Computed values

* NaVWCl6 [P-31c]: r2SCAN+U+rVV10 unit-cell volume 433.4 Å³, number of formula units Z 2, volume per atom 24.08 Å³
* GaNb2C MAX phase [P6_3/mmc]: GGA-PBEsol unit cell volume 113.4 Å³, number of atoms in the cell 8
* LiRh4Au2Cd [Pmmm]: DFT-LDA volume of the conventional unit cell 116.9 Å³, number of formula units Z 1
* SrY4In5 [P4/mmm]: GGA-PBEsol unit cell volume 266.3 Å³, number of atoms in the cell 10
* ZrMg2N2 [P-3m1]: r2SCAN+rVV10 cell volume 67.85 Å³, number of atoms in the cell 5
* SnPb7S4Se4 [Cmmm]: GGA-PBEsol conventional cell volume (Z = 2) 855.5 Å³
* AlScLa [P4/nmm]: r²SCAN unit-cell volume 159.6 Å³, number of formula units Z 2
* YRh2Zn3 [Cmcm]: r²SCAN unit cell volume 405.6 Å³, number of formula units Z 4